First-principles data

At the r²SCAN level, In<sub>4</sub>RuMg (I4/mcm) shows an enthalpy of formation of -0.12 eV/atom.

At the r2SCAN+rVV10 level, TmCaCsCl<sub>6</sub> (P312) (remark: 4f levels left out) shows a hull distance of 30 meV atom⁻¹ and a calculated density of 2.94 g/cc.

At the r2SCAN+rVV10 level, Cs<sub>2</sub>P<sub>3</sub>Se<sub>6</sub> (P2<sub>1</sub>/c) shows an electron effective mass for density of states calculations of 0.93 m₀, an effective density of states in the conduction band at 300 K of 2.2e+19 cm⁻³, an energy of the next conduction band above the lowest one of 0.00 eV, a hole effective mass m<sub>h</sub>* of 2.1 m₀, a m<sub>h</sub>* (DOS) of 3.1 m₀ and a valence band effective density of states N<sub>v</sub> at 300 K of 1.4e+20 cm⁻³.

According to HSE, zircon-type yttrium chromate(V) has a maximum atomic magnetic moment μ<sub>max</sub> of 0.77 μ_B, a saturation magnetisation μ_0M_s of 0.15 T and an energy advantage of parallel spin alignment over the best alternative arrangement of 1.1 meV per magnetic atom.

According to r²SCAN, Sn_Si at the MoSi<sub>2</sub>(110)/Si(111) interface (1.95×10¹⁴ cm⁻²) (remark: a nearly equal site gives another shift; an idealized interface; this method failed its lab check) has a Schottky barrier height for electrons, φ<sub>Bn</sub> of 0.27 eV and a Schottky barrier height to p-type material, φ<sub>Bp</sub> of 0.51 eV.

According to r2SCAN+rVV10, a MoTeS/HfS<sub>2</sub> van der Waals heterostructure has an interfacial binding energy (E<sub>b</sub>) of 15.6 meV/Å^2, a separation between the two sheets of 3.33 Å and an interface dipole of 0.00631 eV.

At the r2SCAN shifted to the HSE06 gap level, γ-calcium sulphate (P6<sub>4</sub>22) shows a photon energy hν at the 1 per micron onset of direct absorption of 8.51 eV, a theoretical onset–gap separation (E<sub>onset</sub> − E<sub>gap</sub>) of 0.90 eV, a photon energy hν at the 10 per micron onset of direct absorption of 8.98 eV, a 589 nm absorption coefficient due to k-conserving transitions of 0.00 per μm and an ideal solar cell efficiency for a 0.5 μm thick absorber with direct absorption only of 0.0 %.

At the r²SCAN level, a neutral C vacancy (V<sub>C</sub>) in Sc<sub>3</sub>C<sub>2</sub>Sb (P6<sub>3</sub>/mmc) (supercell size: 36 atoms) shows an electronic density of states near the Fermi level (within about 0.4 eV) of 0.357 states/eV per atom.

At the r²SCAN level, Y<sub>3</sub>C<sub>4</sub> (P4/mnc) (T = 600 K) (remark: metallic, and in good metals electrons carry most of the heat; the lattice part leaves out scattering by electrons, so may be too high) shows a κ<sub>L</sub> along a in a single 100 nm grain of 1.7 W/m-K, a lattice thermal conductivity along the b axis within a single 100 nm grain of 1.7 W/m-K and a grain-interior phonon thermal conductivity parallel to c at 100 nm grain size of 1.3 W/m-K.

According to r2SCAN+U+rVV10, CrXeF<sub>6</sub> (P2<sub>1</sub>/c) has a pressure derivative of the band gap of -40.9 meV/GPa, a theoretical bandgap volume deformation potential α<sub>V</sub> of 0.65 eV, a theoretical hydrostatic deformation potential of the lowest direct gap (dE/d ln V) of 0.61 eV, a relative change in magnetic moment per unit volumetric strain, (dM/M)/(dV/V) of 0.02 and an incompressibility K of 15.9 GPa.

At the r²SCAN level, Fe<sub>2</sub>Sr<sub>2</sub>LiN<sub>3</sub> (C2/c) (T = 300 K) shows a size of cubic forces relative to harmonic forces in per cent for classical thermal motion of 19, a percentage contribution of four-phonon processes to the scattering of heat-carrying phonons of 5 and a Wigner coherence term as a percentage of total κ<sub>L</sub> of 4.

At the r²SCAN level, CaIrAsO6 (P-31c) shows a first-neighbor distance r(As–O) of 1.84 Å, a first-neighbor distance r(Ir–O) of 1.96 Å and a first-neighbor distance r(Ca–O) of 2.38 Å.

At the HSE level, HgYbF<sub>4</sub> (P4/mmm) shows a magnitude of the largest Yb magnetic moment within atomic spheres of 0.98 μ_B.

At the GGA-PBEsol level, YIrF<sub>6</sub> (R-3) (remark: doubtful) shows an a-axis lattice constant of 5.633 Å and a unit cell dimension c of 14.41 Å.

According to optB88-vdW, In<sub>2</sub>SrSe<sub>4</sub> (I422) has a hole effective mass (harmonic mean over directions) of 0.714 m₀, a modulus of rigidity (Hill average) of 16.68 GPa, a modulus of elasticity (Hill average) of 42.29 GPa, a C<sub>11</sub> of 44.17 GPa and a C<sub>12</sub> of 21.95 GPa.

At the HISS level, zinc aluminum selenide (ZnAl<sub>2</sub>Se<sub>4</sub>) (I-42m) (-2% (110) biaxial strain) shows a theoretical E<sub>gap</sub> of 3.33 eV. Measurements on unstrained ZnAl2Se4 (I-4) find a band gap of 3.5 eV (single crystal, 298 K).

At the r²SCAN level, ordered MgSe<sub>0.75</sub>S<sub>0.25</sub> (R3m) shows a calculated density of 3.00 g/cc, an E<sub>hull</sub> (compound itself excluded from the hull) of 19 meV atom⁻¹ and a cohesive energy of 3.68 eV/atom.

According to r2SCAN+rVV10, C<sub>8</sub>H<sub>6</sub>Br<sub>3</sub>NO (Pca2<sub>1</sub>) has a hull distance of 301 meV atom⁻¹, a cohesive energy of 4.69 eV/atom and a calculated density of 2.34 g/cc.

According to rVV10, Ga on the Mg site (Ga<sub>Mg</sub>) in MgCa<sub>2</sub>O<sub>3</sub> (P-3m1) (1 of 4 replaced) (remark: doubtful: it includes the strain energy of another functional's geometry) has an energy of substitution of 3.83 eV.

At the r²SCAN level, ordered Cs<sub>0.5</sub>Na<sub>0.5</sub>ReO<sub>4</sub> (P-3m1) shows a V<sub>zz</sub> at the Cs nucleus of -9.02 ×10²¹ V/m², an asymmetry parameter η of the Cs EFG tensor of 0.00, an unsigned quadrupole coupling constant (QCC) of Cs of 0.748 MHz, a highest ν<sub>NQR</sub>(Cs) of 0.160 MHz, a V<sub>zz</sub> at the Na nucleus of -0.194 ×10²¹ V/m² and an asymmetry parameter η of the Na EFG tensor of 0.00.

According to r²SCAN, HfNiPdZn (F-43m) has a Fermi-level DOS including spin-orbit effects of 0.54 per eV per atom.

According to r2SCAN+rVV10, AuCsO (I4/mmm) has an rms thermal displacement of Cs atoms parallel to c at 298 K of 0.136 Å, a square root of the mean-square displacement (MSD) of Cs along an axis normal to c at 298 K of 0.142 Å, an rms thermal displacement of Au atoms parallel to c at 298 K of 0.134 Å, a square root of the mean-square displacement (MSD) of Au along an axis normal to c at 298 K of 0.119 Å, an rms thermal displacement of O atoms parallel to c at 298 K of 0.157 Å and a square root of the mean-square displacement (MSD) of O along an axis normal to c at 298 K of 0.127 Å.

According to r²SCAN, TaBeTe (Cmcm) has an ω<sub>log</sub> (r2SCAN) of 12.4 meV, a λ<sub>L</sub> (clean limit, r2SCAN) of 65 nm, an intrinsic coherence length ξ<sub>0</sub> from r²SCAN of 83 nm, a Fermi-surface variation of the superconducting energy gap Δ calculated with r2SCAN of 61 % and a λ⟨ω²⟩ (r2SCAN) of 411 meV².

According to r²SCAN, CaRb<sub>2</sub>CsF<sub>5</sub> (Immm) has an enthalpy of formation of -3.34 eV/atom.